Calculated properties

When CuAu-I-type MnPd is calculated with r2SCAN+DMFT at 600 K with a fixed double counting, paramagnetic, the DMFT-calculated electronic gap of the paramagnet is 0.0 eV, the largest equal-time local moment ⟨m_z²⟩^(1/2) from dynamical mean-field theory (DMFT) is 3.99 μ_B and the max. long-lived local moment m<sub>z</sub> (DMFT, PM phase) is 3.90 μ_B.

We ran r2SCAN+DMFT at 600 K with a fixed double counting, paramagnetic on hexagonal Co<sub>3</sub>Rh (P6<sub>3</sub>/mmc) (double counting: fixed, bands: r2scan, kelvin: 600) and found that its DMFT-calculated electronic gap of the paramagnet is 0.0 eV, its max. long-lived local moment m<sub>z</sub> (DMFT, PM phase) is 0.68 μ_B and its largest equal-time local moment ⟨m_z²⟩^(1/2) from dynamical mean-field theory (DMFT) is 1.60 μ_B.

When rhombohedral Ni<sub>4</sub>Pd (R-3m) (double counting: fixed, bands: pbesol, kelvin: 600) is calculated with PBEsol+DMFT at 600 K with a fixed double counting, paramagnetic, the DMFT-calculated electronic gap of the paramagnet is 0.0 eV, the DMFT mass enhancement is 2.16, the electronic specific heat coefficient γ per formula unit from dynamical mean-field theory is 102.4 mJ/(mol K²), the max. long-lived local moment m<sub>z</sub> (DMFT, PM phase) is 0.39 μ_B and the largest equal-time local moment ⟨m_z²⟩^(1/2) from dynamical mean-field theory (DMFT) is 1.05 μ_B.

When Co4Rh5Pt (Amm2) (double counting: fixed, bands: r2scan, kelvin: 600) is calculated with r2SCAN+DMFT at 600 K with a fixed double counting, paramagnetic, the DMFT-calculated electronic gap of the paramagnet is 0.0 eV.

When cubic TcSi (P2<sub>1</sub>3) is calculated with r2SCAN+DMFT at 600 K with a fixed double counting, paramagnetic, the DMFT-calculated electronic gap of the paramagnet is 0.0 eV, the DMFT mass enhancement is 1.16, the electronic specific heat coefficient γ per formula unit from dynamical mean-field theory is 3.5 mJ/(mol K²), the largest equal-time local moment ⟨m_z²⟩^(1/2) from dynamical mean-field theory (DMFT) is 1.64 μ_B and the max. long-lived local moment m<sub>z</sub> (DMFT, PM phase) is 0.13 μ_B.

We ran PBEsol+DMFT at 600 K with a fixed double counting, paramagnetic on trigonal Ti<sub>5</sub>Mn<sub>4</sub> (P-31m) (double counting: fixed, bands: pbesol, kelvin: 600) and found that its DMFT-calculated electronic gap of the paramagnet is 0.0 eV, its DMFT mass enhancement is 1.33, its electronic specific heat coefficient γ per formula unit from dynamical mean-field theory is 30.2 mJ/(mol K²), its max. long-lived local moment m<sub>z</sub> (DMFT, PM phase) is 0.41 μ_B and its largest equal-time local moment ⟨m_z²⟩^(1/2) from dynamical mean-field theory (DMFT) is 1.96 μ_B.

We ran r2SCAN+DMFT at 600 K with a fixed double counting, paramagnetic on tetragonal Fe<sub>3</sub>B<sub>2</sub> (P4/mbm) and found that its DMFT-calculated electronic gap of the paramagnet is 0.0 eV, its largest equal-time local moment ⟨m_z²⟩^(1/2) from dynamical mean-field theory (DMFT) is 2.05 μ_B and its max. long-lived local moment m<sub>z</sub> (DMFT, PM phase) is 1.14 μ_B.

When NbCr2AlC2 (P63/mmc) (double counting: fixed, bands: r2scan, kelvin: 600) is calculated with r2SCAN+DMFT at 600 K with a fixed double counting, paramagnetic, the DMFT-calculated electronic gap of the paramagnet is 0.0 eV, the max. long-lived local moment m<sub>z</sub> (DMFT, PM phase) is 0.82 μ_B and the largest equal-time local moment ⟨m_z²⟩^(1/2) from dynamical mean-field theory (DMFT) is 2.10 μ_B.

When Fe3Ni2Cu3 (P4/mmm) (double counting: fixed, bands: r2scan, kelvin: 600) is calculated with r2SCAN+DMFT at 600 K with a fixed double counting, paramagnetic, the DMFT-calculated electronic gap of the paramagnet is 0.0 eV.

We ran PBEsol+DMFT at 600 K with a fixed double counting, paramagnetic on orthorhombic Co<sub>3</sub>Ga<sub>2</sub>Ge (Cmmm) and found that its DMFT-calculated electronic gap of the paramagnet is 0.0 eV, its DMFT mass enhancement is 1.64, its electronic specific heat coefficient γ per formula unit from dynamical mean-field theory is 34.0 mJ/(mol K²), its largest equal-time local moment ⟨m_z²⟩^(1/2) from dynamical mean-field theory (DMFT) is 1.38 μ_B and its max. long-lived local moment m<sub>z</sub> (DMFT, PM phase) is 0.32 μ_B.

When CoNiPd4Si3 (Amm2) (double counting: fixed, bands: pbesol, kelvin: 600) is calculated with PBEsol+DMFT at 600 K with a fixed double counting, paramagnetic, the DMFT-calculated electronic gap of the paramagnet is 0.0 eV, the DMFT mass enhancement is 1.55, the electronic specific heat coefficient γ per formula unit from dynamical mean-field theory is 19.9 mJ/(mol K²), the max. long-lived local moment m<sub>z</sub> (DMFT, PM phase) is 0.56 μ_B and the largest equal-time local moment ⟨m_z²⟩^(1/2) from dynamical mean-field theory (DMFT) is 1.47 μ_B.

When tetragonal Co<sub>4</sub>Pt (I4/m) (double counting: fixed, bands: pbesol, kelvin: 600) is calculated with PBEsol+DMFT at 600 K with a fixed double counting, paramagnetic, the DMFT-calculated electronic gap of the paramagnet is 0.0 eV, the DMFT mass enhancement is 2.43, the electronic specific heat coefficient γ per formula unit from dynamical mean-field theory is 79.7 mJ/(mol K²), the max. long-lived local moment m<sub>z</sub> (DMFT, PM phase) is 0.94 μ_B and the largest equal-time local moment ⟨m_z²⟩^(1/2) from dynamical mean-field theory (DMFT) is 1.69 μ_B.

When ZrTiNi2H6 (Amm2) is calculated with PBEsol+DMFT at 600 K with a fixed double counting, paramagnetic, the DMFT-calculated electronic gap of the paramagnet is 0.0 eV, the DMFT mass enhancement is 1.24, the electronic specific heat coefficient γ per formula unit from dynamical mean-field theory is 8.1 mJ/(mol K²), the largest equal-time local moment ⟨m_z²⟩^(1/2) from dynamical mean-field theory (DMFT) is 1.63 μ_B and the max. long-lived local moment m<sub>z</sub> (DMFT, PM phase) is 0.10 μ_B.

When ZrNi2Al5 (I4/mmm) is calculated with PBEsol+DMFT at 600 K with a fixed double counting, paramagnetic, the DMFT-calculated electronic gap of the paramagnet is 0.0 eV, the DMFT mass enhancement is 1.10, the electronic specific heat coefficient γ per formula unit from dynamical mean-field theory is 6.2 mJ/(mol K²), the largest equal-time local moment ⟨m_z²⟩^(1/2) from dynamical mean-field theory (DMFT) is 0.93 μ_B and the max. long-lived local moment m<sub>z</sub> (DMFT, PM phase) is 0.03 μ_B.

We ran PBEsol+DMFT at 600 K with a fixed double counting, paramagnetic on Ti5Ni3 (R-3m) (double counting: fixed, bands: pbesol, kelvin: 600) and found that its DMFT-calculated electronic gap of the paramagnet is 0.0 eV, its DMFT mass enhancement is 1.27, its electronic specific heat coefficient γ per formula unit from dynamical mean-field theory is 34.5 mJ/(mol K²), its max. long-lived local moment m<sub>z</sub> (DMFT, PM phase) is 0.32 μ_B and its largest equal-time local moment ⟨m_z²⟩^(1/2) from dynamical mean-field theory (DMFT) is 1.67 μ_B.

When monoclinic Mn<sub>3</sub>SiO<sub>8</sub> (C2/m) (double counting: following, kelvin: 600) is calculated with r2SCAN+DMFT at 600 K, paramagnetic, the DMFT-calculated electronic gap of the paramagnet is 1.8 eV, the max. long-lived local moment m<sub>z</sub> (DMFT, PM phase) is 2.92 μ_B and the largest equal-time local moment ⟨m_z²⟩^(1/2) from dynamical mean-field theory (DMFT) is 3.11 μ_B.

We ran r2SCAN+DMFT at 600 K with a fixed double counting, paramagnetic on trigonal Co<sub>2</sub>Ni<sub>6</sub>Cu<sub>2</sub>H<sub>5</sub> (P-3m1) (double counting: fixed, bands: r2scan, kelvin: 600) and found that its DMFT-calculated electronic gap of the paramagnet is 0.0 eV and its max. long-lived local moment m<sub>z</sub> (DMFT, PM phase) is 0.94 μ_B.

When orthorhombic La<sub>2</sub>Co<sub>2</sub>Ag (Cmmm) is calculated with r2SCAN+DMFT at 600 K with a fixed double counting, paramagnetic, the DMFT-calculated electronic gap of the paramagnet is 0.0 eV, the DMFT mass enhancement is 1.42 and the long-time local moment from DMFT is 0.34 μ_B.

When tetragonal Ti<sub>4</sub>VBi<sub>2</sub> (I4/mcm) is calculated with r2SCAN+DMFT at 600 K with a fixed double counting, paramagnetic, the DMFT-calculated electronic gap of the paramagnet is 0.0 eV, the DMFT mass enhancement is 1.20, the electronic specific heat coefficient γ per formula unit from dynamical mean-field theory is 15.2 mJ/(mol K²), the largest equal-time local moment ⟨m_z²⟩^(1/2) from dynamical mean-field theory (DMFT) is 1.82 μ_B and the max. long-lived local moment m<sub>z</sub> (DMFT, PM phase) is 0.13 μ_B.

When orthorhombic NiCoSe<sub>4</sub> (Pca2<sub>1</sub>) is calculated with r2SCAN+DMFT at 600 K with a fixed double counting, paramagnetic, the DMFT-calculated electronic gap of the paramagnet is 0.0 eV, the largest equal-time local moment ⟨m_z²⟩^(1/2) from dynamical mean-field theory (DMFT) is 1.49 μ_B and the max. long-lived local moment m<sub>z</sub> (DMFT, PM phase) is 0.70 μ_B.

When ScMn6Ge6 (P6/mmm) is calculated with r2SCAN+DMFT at 600 K with a fixed double counting, paramagnetic, the DMFT-calculated electronic gap of the paramagnet is 0.0 eV, the largest equal-time local moment ⟨m_z²⟩^(1/2) from dynamical mean-field theory (DMFT) is 2.48 μ_B and the max. long-lived local moment m<sub>z</sub> (DMFT, PM phase) is 1.68 μ_B.

When Mn2Ga3 (I4/mmm) is calculated with PBEsol+DMFT at 600 K with a fixed double counting, paramagnetic, the DMFT-calculated electronic gap of the paramagnet is 0.0 eV, the largest equal-time local moment ⟨m_z²⟩^(1/2) from dynamical mean-field theory (DMFT) is 3.22 μ_B and the max. long-lived local moment m<sub>z</sub> (DMFT, PM phase) is 2.92 μ_B.

When tetragonal YNi<sub>2</sub>P<sub>2</sub> (I4/mmm) is calculated with PBEsol+DMFT at 600 K with a fixed double counting, paramagnetic, the DMFT-calculated electronic gap of the paramagnet is 0.0 eV, the DMFT mass enhancement is 1.17, the electronic specific heat coefficient γ per formula unit from dynamical mean-field theory is 4.5 mJ/(mol K²), the largest equal-time local moment ⟨m_z²⟩^(1/2) from dynamical mean-field theory (DMFT) is 0.97 μ_B and the max. long-lived local moment m<sub>z</sub> (DMFT, PM phase) is 0.00 μ_B.

We ran PBEsol+DMFT at 600 K with a fixed double counting, paramagnetic on tetragonal Ti<sub>2</sub>Co<sub>3</sub>CuGa<sub>2</sub> (P4/nmm) (double counting: fixed, bands: pbesol, kelvin: 600) and found that its DMFT-calculated electronic gap of the paramagnet is 0.0 eV, its DMFT mass enhancement is 1.63, its electronic specific heat coefficient γ per formula unit from dynamical mean-field theory is 24.8 mJ/(mol K²), its max. long-lived local moment m<sub>z</sub> (DMFT, PM phase) is 0.38 μ_B and its largest equal-time local moment ⟨m_z²⟩^(1/2) from dynamical mean-field theory (DMFT) is 1.61 μ_B.